First-principles data

GGA-PBE gives orthorhombic CrVO4 (Imma) a cell volume of 271.9 Å³ and a number of formula units Z of 4.
r2SCAN+U predicts that orthorhombic Na3Li2Cu3Ti4O12 (Cmcm) has a unit cell volume (Z = 4) of 1037 Å³ and a volume per atom of 10.80 Å³.
PBEsol+D3(BJ) gives cubic Sn (Pm-3n) a unit cell volume (8 atoms) of 204.8 Å³.
GGA-PBEsol predicts that monoclinic Fe2Co5Ni5 (C2/m) has a conventional cell volume (24 atoms) of 252.1 Å³.
r²SCAN predicts that monoclinic Ag2HfSe3 (C2/m) has a conventional cell volume (24 atoms) of 572.7 Å³.
PET-OMAD-S (machine-learned potential) predicts that cubic YSc3Cu4 (Im-3m) has a volume of the conventional unit cell of 278.8 Å³, a number of atoms in the cell of 16 and a volume per atom of 17.43 Å³.
r²SCAN gives Gd8Y4Al17Si3O45N3 (P1) a cell volume (Z = 1) of 877.6 Å³.
r²SCAN gives triclinic Cu13P2 (P-1) a cell volume V (Z = 1) of 178.7 Å³.
GFN1-xTB (tight binding) predicts that monoclinic Sn5Si3 (Cm) has a conventional cell volume of 463.4 Å³ and a number of atoms in the cell of 16.
GGA-PBE predicts that hexagonal TaCuS2 (P63mc) has a unit cell volume of 131.6 Å³ and a number of formula units Z of 2.
r²SCAN predicts that orthorhombic LaYGe3 (Cmcm) has a volume of the conventional unit cell of 472.6 Å³ and a number of formula units Z of 4.
RPBE predicts that monoclinic Sb2O5 (C2/c) has a cell volume (Z = 4) of 349.7 Å³.
PET-MAD-S 1.6 (machine-learned potential) predicts that orthorhombic Ba2Cd2Au4ZnCu (C222) has a cell volume of 480.7 Å³ and a number of atoms in the cell of 20.
PET-OMat-S (machine-learned potential) gives monoclinic Ba4Zn2N2AsP (Pm) a unit cell volume of 264.5 Å³ and a number of formula units Z of 1.
r²SCAN predicts that orthorhombic Fe7Co (Cmmm) has a unit cell volume of 185.6 Å³ and a number of formula units Z of 2.
rev-vdW-DF2 predicts that tetragonal CsRbLi2Te2 (P4mm) has a unit cell volume of 200.3 Å³ and a number of formula units Z of 1.